Simulation summary

With optB86b-vdW, we obtain for Pb2HfTiO6 (Imm2) (at 12 GPa) a calculated smallest valence-to-conduction band gap at the same k-point of 1.609 eV.
With DFT-HSE06, we obtain for KAu3TiSe4 (P-43m) a calculated energy gap of 0.9 eV.
Calculations on VO2(M2) (C2/m) with r2SCAN+U shifted to the HSE06 gap yield a calculated onset–gap separation (E_onset − E_gap) of 0.33 eV, a photon energy hν at the 10 per micron onset of direct absorption of 2.50 eV, an absorption coefficient at 589 nm from direct transitions of 0.00 per μm and a η_max of an ideal 0.5 μm thick solar cell (direct transitions only) of 15.4 %.
With DFT-HSE06, we obtain for GeHfO3 (P4mm) (remark: doubtful: two programs disagree under PBEsol) a refractive index at 193 nm of 2.853.
Calculations on RuNF2 (P2/m) with r2SCAN+rVV10 (remark: the magnetic order is undecided) yield a maximum magnetic moment on an individual atom of 0.14 μB, a magnetisation μ_0M of 0.02 T and an unsigned degree of spin polarisation at E_F of 75 %.
With DFT-r2SCAN, we obtain for BaLaAu10 (Pmmm) an electric field gradient V_zz at Ba of 11.4 ×10²¹ V/m², an asymmetry parameter η of the Ba EFG tensor of 0.05, a size of the Ba NMR quadrupolar coupling C_Q of 64.9 MHz, a highest Ba NQR frequency of 32.5 MHz, an electric field gradient V_zz at La of 12.8 ×10²¹ V/m² and an asymmetry parameter η of the La EFG tensor of 0.16.
With r2SCAN with spin–orbit coupling, we obtain for Ta4FeGe (P4/mcc) a magnetic anisotropy energy (MAE) of -1.8 meV per magnetic atom.
Calculations on CsRbHg2Cl6 (C2/c) with r2SCAN+rVV10 yield an E_hull of 81 meV/atom, an atomisation energy per atom of 2.50 eV per atom, a ρ of 3.64 g/cm3 and a SOC-corrected formation energy of -1.404 eV per atom.
With r2SCAN+rVV10, we obtain for rubidium cadmium bromide (Pnma) a 1D u_rms(Rb) at 298 K of 0.160 Å, a 1D u_rms(Cd) at 298 K of 0.146 Å and a 1D u_rms(Br) at 298 K of 0.144 Å.
With DFT-r2SCAN, we obtain for Ba3Sc2O5S (P4/mmm) (at 300 K) a median MFP of heat-carrying phonons of 7.7 nm, a thermal-conductivity-weighted median phonon group velocity of 2.6 km/s and a τ_median of heat-conducting phonons of 4.5 ps.
Calculations on Co2Ni2GeSi (P4mm) with DFT-r2SCAN yield a magnetic moment per atom of 0.3 μB/atom.
Calculations on Ca3Sc2(SeO3)6 (R-3c) (at 600 K) with DFT-r2SCAN yield a median MFP of heat-carrying phonons of 11 nm, a thermal-conductivity-weighted median phonon group velocity of 2.5 km/s and a τ_median of heat-conducting phonons of 3.1 ps.
With r2SCAN+D3(BJ), we obtain for Hf4SSe3Te4 (Pm) a length of lattice vector a of 6.654 Å, a cell length b of 3.855 Å and a c lattice constant of 13.12 Å.
Calculations on K2Pa2NpSe6 (C2/m) with r2SCAN+rVV10 yield an atomisation energy per atom of 4.98 eV per atom, a ρ of 5.82 g/cm3 and a SOC-corrected formation energy of -1.631 eV per atom.
Calculations on Ac2HgF8 (C2/m) with DFT-r2SCAN yield an E_hull of 37 meV/atom, an atomisation energy per atom of 5.05 eV per atom, a ρ of 8.33 g/cm3 and a SOC-corrected formation energy of -3.721 eV per atom.
Calculations on Hf2NbMn3 (Amm2) with DFT-r2SCAN yield a density of states at the Fermi energy of 0.87 per eV per atom.
With DFT-r2SCAN, we obtain for the (01-11) facet of BaMg2Bi2 (P-3m1) a surface energy per unit area of 0.4 J/m^2.
With DFT-HSE06, we obtain for Sc2ZnN (Cmcm) a calculated energy gap of 0.0 eV.
With DFT-r2SCAN, we obtain for Ti6Al2O (Fm-3m) (on the lattice of Ti6In2O) a longitudinal wave velocity of the polycrystalline aggregate of 6.692 km/s, a transverse sound velocity v_t of the polycrystalline aggregate of 3.733 km/s and an elastic-constant Debye temperature T_D of 489.9 K.
Calculations on an Al monovacancy (V_Al) in YAM (YAM) (site 4e at 0.09 0.68 0.38) with r2SCAN with HSE06 band edges yield a (0/−) thermodynamic transition level above the valence band edge of 2.25 eV, a (0/−) thermodynamic transition level below the conduction band edge of 3.88 eV, a (−/2−) thermodynamic transition level above the valence band edge of 2.52 eV, a (−/2−) thermodynamic transition level below the conduction band edge of 3.61 eV, a (2−/3−) thermodynamic transition level above the valence band edge of 2.76 eV and a (2−/3−) thermodynamic transition level below the conduction band edge of 3.37 eV.
With DFT-r2SCAN, we obtain for K3AuSn4 (Pmmn) (at 300 K) a third- to second-order force ratio F_3/F_2 in percent at classical thermal displacements of 25, a percentage contribution of four-phonon processes to the scattering of heat-carrying phonons of 20 and a percentage of κ_lat carried by phonon coherences of 13.
Calculations on WMo3Se8 (P-6m2) (at 600 K) with r2SCAN+rVV10 yield a median MFP of heat-carrying phonons of 62 nm, a thermal-conductivity-weighted median phonon group velocity of 2.8 km/s and a τ_median of heat-conducting phonons of 18 ps.
With DFT-r2SCAN, we obtain for Ca5As4P4 (C2/m) a magnetic moment per atom of 0.0 μB/atom.
Calculations on MnCoZn2 (I4/mmm) with PBEsol+SOC yield a magnetic moment per atom of 1.1 μB/atom.